{"formula": "MnBeKS3", "sg": "Cmcm", "xc": "r²SCAN shifted to the HSE06 gap", "refractive index extrapolated to infinite wavelength": 2.39, "optical dielectric constant": 5.70, "refractive index at a wavelength of 589 nm": 2.75, "long-wavelength refractive-index anisotropy": 0.377, "optical birefringence at 589 nm": 0.876, "E_onset (direct absorption, α = 1/μm) [eV]": 2.17}
{"formula": "Zr3SiO8", "sg": "I-42m", "xc": "HSE06", "calculated smallest valence-to-conduction band separation at the same k-point [eV]": 5.86}
{"formula": "HgRh2Nb", "sg": "I4/mmm", "xc": "HSE12", "electronic DOS in a window of about ±0.2 eV centered on the Fermi energy [states/eV per atom]": 0.318, "mean Fermi velocity ⟨vF⟩ [10⁵ m/s]": 7.362}
{"formula": "La2Ba2O5", "sg": "Pnma", "xc": "r2SCAN", "n(Ba 5p) per atom summed over filled states": 5.9, "VBM-referenced center of mass of the occupied Ba 5p partial DOS [eV]": -11.14, "n(La 5d) per atom summed over filled states": 1.4, "VBM-referenced center of mass of the occupied La 5d partial DOS [eV]": -1.96, "n(La 4f) per atom summed over filled states": 0.2, "VBM-referenced center of mass of the occupied La 4f partial DOS [eV]": -1.26}
{"formula": "Fm-3m Au(111) on Pnma Sr2Si(100)", "xc": "r²SCAN+rVV10", "smallest cross-interface atomic separation [Å]": 2.40, "interface dipole potential [eV]": 2.91}
{"formula": "Ge27As39Se34 glass", "xc": "r²SCAN+rVV10", "remark": "a learned potential made the glass", "mass density [g/cc]": 4.699, "modulus of elasticity [GPa]": 29.125, "average atomic coordination": 2.923, "mean nearest-neighbour bond distance [Å]": 2.450, "E_form [eV per atom]": -0.035}
{"formula": "Al2AgCa5", "sg": "I4/mcm", "xc": "r2SCAN", "CIELAB lightness": 88, "CIE 1976 a* coordinate": -2, "CIELAB b* (+ yellow, − blue)": 2, "chroma C*": 3}
{"formula": "Ca3SiSe5", "sg": "Pmn2_1", "xc": "r2SCAN", "ρ [g/cc]": 3.59, "energy relative to competing phases [meV/atom]": 77, "cohesive energy per atom [eV per atom]": 4.26}
{"formula": "ordered Sr0.5Ca0.5FeAsF", "sg": "P4mm", "xc": "r2SCAN", "EFG tensor eigenvalue Vzz for Sr [×10²¹ V/m²]": -1.04, "Sr-site field-gradient asymmetry parameter": 0.25, "Sr NQCC (absolute value) [MHz]": 7.67, "highest nuclear quadrupole resonance frequency of strontium [MHz]": 1.27, "EFG tensor eigenvalue Vzz for Ca [×10²¹ V/m²]": 0.88, "Ca-site field-gradient asymmetry parameter": 0.16}
{"formula": "Ag2Nb3", "sg": "I4/mmm", "xc": "r2SCAN", "average Bader volume per Nb atom [Å^3]": 17.0, "average Bader volume per Ag atom [Å^3]": 18.7}
{"formula": "ordered In0.25Al0.75P0.75Sb0.25", "sg": "R3m", "xc": "LDA", "calculated minimum direct band gap [eV]": 0.670}
{"formula": "Ba2Pt3AgGa4", "sg": "P-4m2", "xc": "r2SCAN", "N(EF) [per eV per atom]": 0.55}
{"formula": "NiZrGe", "sg": "Pnma", "case": "+2% uniaxial deformation along [010]", "xc": "PBEsol", "calculated band gap Eg [eV]": 0.0}
{"formula": "Y3Se4", "sg": "I4/mmm", "xc": "r²SCAN+rVV10", "Y 4d partial density of states at the Fermi level per eV per Y atom": 0.49, "Se 4p partial density of states at the Fermi level per eV per Se atom": 0.047}
{"formula": "CuIrMgSc", "sg": "F-43m", "xc": "r2SCAN", "real relative permittivity (n² − k²) at 633 nm": -8.5, "absorptive part ε2 of the complex permittivity for 633 nm light": 10}
{"formula": "Nb3Al2C(100) (P4_132) contact to CaTe(100) (Fm-3m)", "xc": "r²SCAN+rVV10 with HSE06 band edges", "remark": "this method failed a lab check: a barrier's change between two metals on one substrate", "electron injection barrier [eV]": 0.365, "hole injection barrier [eV]": 1.66}
{"formula": "LaCo4B4", "sg": "P42/n", "xc": "r2SCAN", "EFG tensor eigenvalue Vzz for La [×10²¹ V/m²]": 23.4, "La-site field-gradient asymmetry parameter": 0.00, "La NQCC (absolute value) [MHz]": 117, "highest nuclear quadrupole resonance frequency of lanthanum [MHz]": 25.0, "EFG tensor eigenvalue Vzz for Co [×10²¹ V/m²]": -2.63, "Co-site field-gradient asymmetry parameter": 0.69}
{"formula": "orthorhombic I(100) surface", "sg": "Cmce", "xc": "r²SCAN+rVV10", "surface ionization energy [eV]": 6.2}
{"formula": "IrNiTlCl6", "sg": "P312", "xc": "r²SCAN+U+rVV10", "average volume per atom [Å³/atom]": 26}
{"formula": "Pb2Rh3Ba", "sg": "P6/mmm", "xc": "r2SCAN", "formation energy per atom [eV per atom]": -0.3}
{"formula": "In6Pt4La", "sg": "I-42m", "xc": "r2SCAN", "average volume per atom [Å³/atom]": 22}
{"formula": "FeZnAs2O7", "sg": "P2_1/c", "xc": "r²SCAN+U", "average electron effective mass [m0]": 0.37}
{"formula": "AsS2(010) surface", "sg": "P-1", "case": "top layer S, then S and As, from the bulk band edges", "xc": "HSE06", "surface ionization energy [eV]": 6.1}
{"formula": "Cs2TeI6", "sg": "Fm-3m", "xc": "r²SCAN+rVV10, corrected for spin-orbit coupling", "formation energy per atom [eV per atom]": -0.9}
{"formula": "45SiO2·18.3Al2O3·36.7HfO2 glass", "xc": "r²SCAN+rVV10", "remark": "a learned potential made the glass", "mass density [g/cc]": 4.700, "modulus of elasticity [GPa]": 95.152, "average cation coordination number": 4.759, "mean nearest-neighbour bond distance [Å]": 1.861, "E_form [eV per atom]": -3.242}
{"formula": "CoGeTeO6", "sg": "P-31c", "xc": "r²SCAN+U", "vibrational free energy at 50 K [meV/atom]": 77, "vibrational free energy at 100 K [meV/atom]": 76, "vibrational free energy at 200 K [meV/atom]": 69, "vibrational free energy at 298 K [meV/atom]": 56, "vibrational free energy at 600 K [meV/atom]": -18, "vibrational free energy at 1000 K [meV/atom]": -171}
{"formula": "Ag6TeSe6", "sg": "R-3m", "xc": "SevenNet-0 (machine-learned potential)", "formation energy per atom [eV per atom]": -0.1}
{"formula": "AlNi6Zr", "sg": "P4/mmm", "xc": "r2SCAN", "CIELAB lightness": 83, "CIE 1976 a* coordinate": 1, "CIELAB b* (+ yellow, − blue)": 5, "chroma C*": 6}
{"formula": "ordered W0.25Mo0.75", "sg": "Immm", "case": "fixed TiMo3 cell", "xc": "r2SCAN", "remark": "without LO-TO splitting", "highest-frequency Γ mode without LO–TO splitting [cm^-1]": 271}
{"formula": "GdH2O2Cl", "sg": "P2_1/m", "case": "La replacing Gd, on 1 of 4 sublattice sites", "xc": "DD-PBE0", "calculated widest gap in the density of states around EF [eV]": 7.093, "calculated electronic gap between occupied and empty levels [eV]": 7.093, "net spin magnetization integrated over the cell [μB]": 21, "max. atomic spin moment ms [μB]": 6.852}
{"formula": "SrAg6Al2", "sg": "P4/mmm", "xc": "r2SCAN", "ρλ product along the least favorable axis [×10⁻¹⁶ Ω m²]": 18.9}
{"formula": "Bi6MgO16S2", "sg": "C2", "case": "O self-interstitial", "xc": "HSE06", "(2+/+) defect level above the top of the valence band [eV]": 0.49, "(2+/+) defect level below the bottom of the conduction band [eV]": 3.81, "(+/0) defect level above the top of the valence band [eV]": 0.70, "(+/0) defect level below the bottom of the conduction band [eV]": 3.60, "(0/2-) defect level above the top of the valence band [eV]": 2.06, "(0/2-) defect level below the bottom of the conduction band [eV]": 2.25}